Within r²SCAN+rVV10, monoclinic RhAsS4 [C2/m] is found to have a B_0 of 47 GPa.